Simulation summary

HISS predicts that RhPtCu₄ in P4/mmm has a unit cell volume of 76.44 Å³, a number of atoms in the cell of 6 and a volume per atom of 12.74 Å³. r2SCAN+rVV10 gives ThZrBi in P4/nmm a unit cell volume of 168.2 Å³, a number of atoms in the cell of 6 and a volume per atom of 28.04 Å³.